DFT (r2SCAN) run on Na2ZrTeO6 (R-3, No. 148) finished: theoretical band gap = 3.64 eV
HISS run on MgCd5S4Se2 (Cm, No. 8) finished: theoretical band gap = 2.61 eV
r2SCAN+rVV10 run on Cs2S2 (P41212, No. 92) finished: theoretical direct band gap = 2.42 eV
hybrid DFT (HSE06) run on Er2Ge2O7 (P41212), Cl on O's site, site 8b at 0.06 0.66 0.18 (remark: 4f levels left out) finished: ε(-1/+1) − Ev = 4.32 eV, Ec − ε(-1/+1) = 1.45 eV
DFT (r2SCAN) run on Ca2Ir2In (Immm, No. 71) finished: stiffness matrix element C44 = 23.1 GPa, stiffness matrix element C55 = 45.6 GPa, stiffness matrix element C66 = 49.0 GPa
r2SCAN with HSE06 band edges run on ordered Ga0.5Al0.5N (P3m1, No. 156), N antisite on the Al site finished: ε(-2/-1) − Ev = 3.17 eV, Ec − ε(-2/-1) = 1.05 eV
r2SCAN+rVV10 run on TlSrPS4 (Pnma, No. 62) finished: conduction-band density-of-states effective mass = 0.42 m₀, effective density of states at the conduction band edge at 300 K = 6.8e+18 per cm³, energy difference between the first and second conduction bands = 0.50 eV, mh* = 1.2 m₀, hole DOS effective mass = 2.9 m₀, VB effective density of states at 300 K = 1.2e+20 per cm³
r2SCAN with HSE06 band edges run on CuZn2AlS4 (I-42m), Cu on Zn's site (remark: further charges may be stable) finished: zero-phonon line (ZPL) for electron capture at q = 0 = 1.99 eV, Franck–Condon shift for electron capture at charge 0 = 0.13 eV, emission peak energy for radiative electron capture in charge state 0 = 1.86 eV, free-to-bound emission linewidth at 300 K (electron capture in charge state 0) = 0.19 eV
r2SCAN+rVV10 run on TlBr2 (I41/a) finished: ΔE(VB1–VB2) = 0.03 eV
DFT (r2SCAN) run on CsSc6Te8 (P2/m, No. 10) finished: formation energy from the elements = -1.43 eV/atom
DFT (r2SCAN) run on Li7W5O16 (Cm, No. 8) finished: average volume per atom = 10.1 Å^3/atom
DFT-PBEsol run on Ti5Ga (Cmmm, No. 65), under uniaxial strain of +3% in the [001] direction, other dimensions fixed finished: lowest q = 0 optical phonon frequency ν_opt (minus sign if imaginary) = 152.3 cm⁻¹
r2SCAN + SOC run on SbO2F (Cc, No. 9), conduction-band electrons finished: 900 K Seebeck coefficient when doped to 1e+18 carriers per cubic centimeter = -546 uV/K, 900 K Seebeck coefficient when doped to 1e+19 carriers per cubic centimeter = -349 uV/K, 900 K Seebeck coefficient when doped to 1e+20 carriers per cubic centimeter = -166 uV/K
r2SCAN+U+rVV10 run on Cs3Cr2Cl9 (P63/mmc, No. 194) finished: conduction-band effective mass = 7.50 m₀
DFT (r2SCAN) run on SrRh4Sn2 (P42/mnm, No. 136) finished: principal component of the electric field gradient at the tin site = 12.2 ×10²¹ V/m², (Vxx − Vyy)/Vzz at the Sn site = 0.19
r2SCAN+rVV10 run on AgTaF8 (Cmmm) finished: shear modulus = 18 GPa, Young's modulus of elasticity = 48 GPa
r2SCAN+U run on MnTiGeO6 (P42nm, No. 102) finished: shear modulus = 131 GPa, Young's modulus of elasticity = 332 GPa, negative ratio of transverse to axial strain = 0.27, density = 5.16 g/cm3, inverse volume compressibility = 238 GPa, elastic anisotropy (universal index) = 1.4
DFT (r2SCAN) run on FeCr2Te4 (C2/m, No. 12) finished: shear modulus = 28.5 GPa, Young's modulus of elasticity = 71.3 GPa, negative ratio of transverse to axial strain = 0.25, density = 6.50 g/cm3, inverse volume compressibility = 46.6 GPa, elastic anisotropy (universal index) = 0.72
r2SCAN+rVV10 run on strontium hafnate (001) [Pnma]/1L tungsten diselenide interface (remark: this method missed its lab check) finished: out-of-plane static dielectric constant of the film = 26.0
hybrid DFT (HSE06) run on WMo2Cl12 (P-31m) finished: largest unsigned sphere-projected magnetic moment among molybdenum sites = 2.07 μ_B
HSEsol+SOC run on ordered Hf0.2Zr0.8Zn (P4/mmm, No. 123), uniaxial [100] strain of -1.6% finished: electronic density of states near the Fermi level (within about 0.2 eV) = 0.189 states/eV per atom
r2SCAN+rVV10 run on NaLiCdTe2 (P3m1, No. 156) finished: formation energy from the elements = -0.92 eV/atom
DFT (r2SCAN) run on Fe5Si (C2/m, No. 12) finished: density = 7.37 g/cm3
r2SCAN+U run on BaLa2MnO5 (I4/mcm, No. 140) finished: magnetic moment = 0.00 Bohr magnetons per atom
r2SCAN+rVV10 run on Ba3Sn2S7 (P21/c, No. 14), temp. 300 K finished: median phonon mean free path for heat conduction = 14 nm, median vg of heat-carrying phonons = 1.9 km s⁻¹, median phonon lifetime (heat-carrying modes) = 6.7 ps
r2SCAN+rVV10 run on C12H18Al2Cl6S2 (C2/c, No. 15) finished: hull distance = 57 meV/atom, atomisation energy per atom = 4.36 eV/atom, density = 1.59 g/cm3
DFT (LDA) run on Zr4CP3 (Pm-3m, No. 221) finished: electronic density of states near the Fermi level (within about 0.4 eV) = 0.407 states/eV per atom
DFT-PBEsol run on Y3Sc3C2 (C2/m, No. 12), C2/m ordered phase, 50% dissimilar pairs finished: formation energy from the elements = -0.24 eV/atom
DFT (r2SCAN) run on MnPtZn2 (Pmmn) finished: mean Bader charge on manganese atoms = 0.80 e, mean Bader charge on platinum atoms = -1.31 e, mean Bader charge on zinc atoms = 0.25 e
DFT (r2SCAN) run on Hf (Im-3m, No. 229) finished: density = 13.36 g/cm3, formation energy with respect to competing phases = 211 meV/atom, DOS at EF = 1.80 per eV per atom; vs experiment: density = 12.61 g/cm³ (bcc, 2273 K)
DFT (r2SCAN) run on Hg3WN4 (I-42m) finished: formation energy from the elements = 0.48 eV/atom
r2SCAN+D3(BJ)-ATM run on MgGa2HfO6 (R3, No. 146) (remark: doubtful) finished: hole effective mass (harmonic mean over directions) = 2.330 m₀